Formula	Space group	System	expt.	Method	Remark	Result
Sr2ZrBiO6	P21/c	+1.5% uniaxial strain along [010]	-	optPBE-vdW	-	density of states within about 0.4 eV of the Fermi energy 0.211 states/eV per atom
tetragonal intermetallic Na3Hg2	P4_2/mnm, tetragonal	-	-	r²SCAN	-	⟨V_Bader⟩(Na) 11.7 Å³; ⟨V_Bader⟩(Hg) 50.1 Å³
Bi4Cu4S9	Pnma	Cu vacancy, site 4c at 0.31 0.25 0.66, in the growth that favours it most	-	r2SCAN with HSE06 band edges	further charges may be stable	formation energy for EF in the middle of the band gap 0.10 eV
rhombohedral lithium zirconium oxide Li2Zr4O3	R-3m, rhombohedral	-	-	r²SCAN	-	calculated VBM–CBM gap 0.0 eV
tetragonal intermetallic SrMg2RhGa	P4/mmm, tetragonal	-	-	r²SCAN	-	total magnetic moment per atom 0.1 μB per atom
monoclinic W2SeS3	Pm, monoclinic	-	-	r2SCAN shifted to the HSE06 gap + SOC	-	long-wavelength refractive index 3.34; ion-clamped dielectric constant 11.1; real refractive index (589 nm) 4.02; birefringence in the long-wavelength limit 0.701; birefringence at 589 nm 1.384; absorption threshold for vertical transitions at α = 1 μm⁻¹ 1.94 eV
rhombohedral cesium indium uranium sulfide Cs3InU3S8	R-3m, rhombohedral	-	-	r2SCAN+rVV10	-	on-site magnetic moment m_In 0.03 Bohr magnetons; on-site magnetic moment m_U 2.28 Bohr magnetons
AsTeSe	C2/m	-	-	r2SCAN+rVV10	-	mean energy of the filled tellurium 5p states measured from the valence band edge -3.17 eV; Se 4p electron count per atom (filled states) 4.3; mean energy of the filled selenium 4p states measured from the valence band edge -3.14 eV
YCuSnTe3	Pnma	-	-	r2SCAN+rVV10	-	⟨V_Bader⟩(Y) 16.1 Å³; ⟨V_Bader⟩(Cu) 16.1 Å³; ⟨V_Bader⟩(Sn) 25.2 Å³; ⟨V_Bader⟩(Te) 37.4 Å³
tetragonal mercury cadmium telluride HgCdTe2	I-42d, tetragonal	-	-	r2SCAN+rVV10	-	electron effective mass for density of states calculations 0.035 m0; effective DOS Nc (T = 300 K) 1.7e+17 cm⁻³; spacing of the two lowest CBs 1.93 eV; effective hole mass 0.53 m0; m*_DOS,h 1.5 m0; effective DOS Nv (T = 300 K) 4.4e+19 cm⁻³
triclinic In5As2P2Sb	P1, triclinic	P1 configuration, 56% heteroatomic pairs	-	HSE06	-	density ρ 5.300 g/cm3; average distance from each atom to its closest neighbor 2.601 Å; unit cell dimension a 7.475 Å; lattice constant b 7.482 Å; c-axis lattice parameter 11.41 Å
Mg5Pd3Zn	P63/mcm	-	-	r²SCAN	-	electric field gradient Vzz at Pd -1.62 ×10²¹ V/m²; asymmetry parameter of the electric field gradient at Pd 0.18; magnitude of e²qQ/h at the Pd site 25.8 MHz; highest-frequency Pd NQR line 7.69 MHz; electric field gradient Vzz at Zn -1.56 ×10²¹ V/m²; asymmetry parameter of the electric field gradient at Zn 0.00
cubic intermetallic MnAl	Pm-3m, cubic	-	-	PBEsol+DMFT	-	largest local d moment surviving at long times in the paramagnet 2.507 Bohr magnetons; maximum equal-time d-shell moment 2.925 Bohr magnetons
trigonal Ti3Se2S4	P3m1, trigonal	-	-	r2SCAN+rVV10	-	bulk modulus K 40 GPa
rock-salt NbN(100) contact on InAs(100)	-	-	-	r2SCAN+rVV10 with HSE06 band edges	this method failed a lab check: a barrier's change between two metals on one substrate	electron barrier height -0.306 eV; hole barrier height 0.597 eV
tetragonal intermetallic PdCuAgAu	P4mm, tetragonal	-	-	r²SCAN	-	mean imaginary part of the interband dielectric function from 800 to 2500 nm 28
hexagonal Fe2SbTe	P-6m2, hexagonal	double counting: fixed, bands: r2scan, kelvin: 600	-	r2SCAN+DMFT at 600 K with a fixed double counting	-	magnetic-ion contribution to the states at the poorer edge of the DMFT gap (0 if there is no gap or a wide band sets it) 0.00 %; DMFT lasting moment m averaged over the Fe sites 1.29 Bohr magnetons
cubic thallium gallium fluoride Tl3GaF6	Fm-3m, cubic	-	-	r2SCAN+rVV10	-	density ρ 7.47 g/cm3; decomposition energy (negative if stable) 36 meV/atom; cohesion energy 3.89 eV/atom
hexagonal lanthanum rhodium germanide La2RhGe3	P6/mmm, hexagonal	-	-	r²SCAN	-	bulk modulus K 88 GPa
CaPd2Al9	I41/amd	-	-	r²SCAN	-	Ca 3d projected DOS at the Fermi level (states/eV per Ca atom) 0.27; Pd 4d projected DOS at the Fermi level (states/eV per Pd atom) 0.15; Al 3p projected DOS at the Fermi level (states/eV per Al atom) 0.22
Ta2Nb	I4/mmm	-	-	r²SCAN	-	width of the hyperbolic frequency range 0.00 eV; mean imaginary part of the interband dielectric function from 800 to 2500 nm 10
orthorhombic Cu2MgSiSe2Te2	Fmm2, orthorhombic	-	-	r²SCAN	without LO-TO splitting	highest-frequency Γ mode without LO–TO splitting 377 cm⁻¹
monoclinic potassium uranium oxide K2U2O7	P2_1/c, monoclinic	-	-	r2SCAN shifted to the HSE06 gap + SOC	-	absorption threshold for vertical transitions at α = 1 μm⁻¹ 3.47 eV; calculated E_onset − Eg 0.37 eV; absorption threshold for vertical transitions at α = 10 μm⁻¹ 4.09 eV; direct absorption coefficient at 589 nm 0.00 per μm; ideal solar cell efficiency for a 0.5 μm thick absorber with direct absorption only 1.6 %
tetragonal gallium selenide Ga2Se5	I4/m, tetragonal	-	-	PBEsol	doubtful	mh* (harmonic average over directions) 0.551 m0
amorphous C64Si17H14N5 at 2.744 g/cm³	-	-	-	r2SCAN+rVV10	a learned potential made the glass	Young's modulus 308 GPa; mean coordination number (MCN) 3.57; average bond length 1.651 Å; energy of formation 0.283 eV/atom; P 10 GPa
orthorhombic cadmium telluride CdTe	Pnnm, orthorhombic	-	CdTe (4-coordinated): bulk modulus 42 GPa	r2SCAN+rVV10	-	bulk modulus K 25 GPa
magnesium oxide MgO	-	O-vacancy-assisted migration of O-site C, neutral, unpaired electrons: 2	-	r²SCAN	If the spin changes on the way, to 0 unpaired electrons, the barrier in r2SCAN could be as low as 3.45 eV; If the spin changes on the way, to 0 unpaired electrons, the barrier in HSE06 could be as low as 3.22 eV	Em (3D) 3.98 eV; highest solute-jump saddle-point energy Esp 3.19 eV
Ba2PtSe	P4/mmm	-	-	r2SCAN+rVV10	-	bulk modulus K 41 GPa
Sr7Ga16CrTe16Se16	P2	-	-	HSEsol	the magnetic order is undecided	largest local moment 3.66 Bohr magnetons; magnetization 0.03 T
tetragonal YIrPO	P4/nmm, tetragonal	-	-	r²SCAN	-	room-temperature resistivity 45 μΩ cm
tetragonal intermetallic Zr2Al3	P4/m, tetragonal	-	-	r²SCAN	-	CIELAB lightness 76; CIE 1976 a* coordinate 1; CIELAB yellow-blue coordinate b* 3; CIELAB chroma 3
orthorhombic BeCdSn2Sb2As2	Fmm2, orthorhombic	-	-	LDA	-	density of states within about 0.4 eV of the Fermi energy 0.143 states/eV per atom